Computed values

Formula & Space group & System & Theory & Electronic heat capacity coefficient γ [mJ/(mol K²)] \\
\hline
tetragonal CoAgNi4Ga2 & I4/mmm & - & PBEsol+DMFT & 25.776 \\
tetragonal TiTa2Al2 & P4/mbm & keeping the TiMo2Al2 lattice & PBEsol+DMFT & 7.865 \\
cubic Y3TiO & Pm-3m & - & PBEsol+DMFT & 21.230 \\
cubic Nb3WO8 & Pm-3m & uniaxial [111] strain of +2.4%, laterally clamped & PBEsol+DMFT & 119.47 \\
hexagonal Ta5Ni & P63/mmc & - & PBEsol+DMFT & 12.858 \\
monoclinic Co2AgNi5 & P2 & biaxially strained by -0.75% in the (001) plane & PBEsol+DMFT & 202.96 \\
tetragonal NiAgGa4 & P4/mmm & - & PBEsol+DMFT & 5.124 \\
trigonal WMo2O8 & P-3m1 & - & PBEsol+DMFT & 7.84 \\
hexagonal Sc2Ni2Te & P-6m2 & - & PBEsol+DMFT & 11.230 \\
hexagonal Ti2ZrC & P63/mmc & - & PBEsol+DMFT & 6.964 \\
tetragonal Hf6ZrTiAs2 & P4/mmm & - & PBEsol+DMFT & 21.86 \\
Cr5Mn & - & (100) film, about 13 Å thick ({100} on the underlying cubic axes) & PBEsol+DMFT & 48.018 \\
orthorhombic Ti2Cl3Br3 & Amm2 & biaxially strained by +3% in the (010) plane & PBEsol+DMFT & 41.504 \\
Co4Al3 & I4/mmm & - & PBEsol+DMFT & 96.25 \\
orthorhombic V3Rh3Co2 & Immm & at p = 4 GPa & PBEsol+DMFT & 36.440 \\
PtNi3S6 & R3 & - & PBEsol+DMFT & 12.34 \\